Simulation summary

MS0 run on CaMgPH [P6_3mc, no. 186] finished: unit cell volume = 150.4 Å³, number of atoms in the cell = 8, volume per atom = 18.79 Å³